Simulation summary

As measured, SnO2 (P42/mnm) has a band gap of 3.6 eV (tetragonal). Within DD-r2SCANH with spin-orbit coupling, rutile SnO2 is found to have a theoretical band gap Eg of 3.97 eV.

Within HSEsol, Ag2 Hg1 S3 Si1 Te1 (010) (space group Cm, No. 8) (film 7.9 angstroms in thickness) is found to have a theoretical band gap Eg of 2.29 eV.

Within HSE06, cesium potassium cadmium antimonide (CsKCd2Sb2) (space group P-3m1, No. 164) is found to have a theoretical band gap Eg of 0.80 eV.

Within HSE06, YCuTeS (space group P21/c) is found to have a theoretical band gap Eg of 1.13 eV.

Within HSE06, Ca1 Ge1 O8 Te2 (space group R-3m, No. 166) is found to have a theoretical band gap Eg of 0.00 eV.

KAu2PSe4 (space group I222) was studied in TPSSh, where its theoretical band gap Eg equals 1.90 eV.

SrCuSi (space group P-6m2) was studied in r2SCAN, where its theoretical band gap Eg equals 0.00 eV.

Cs1 Ge1 P1 (space group P6_3mc, No. 186) was studied in HSE06, where its theoretical band gap Eg equals 0.77 eV.

Within HSE06, Al1 As2 B1 (space group R3m, No. 160) is found to have a theoretical band gap Eg of 1.36 eV.

Within r2SCAN+U, gadolinium copper manganese oxide (Gd2CuMnO6) (space group P2_1/m, No. 11) is found to have a theoretical band gap Eg of 1.34 eV.

C10H24N2O2 (space group P2_1, No. 4) was studied in HSE06, where its theoretical band gap Eg equals 6.25 eV.

Within r2SCAN, the Pd-In compound Pd3In2 (space group I4/mmm, No. 139) is found to have a theoretical band gap Eg of 0.00 eV.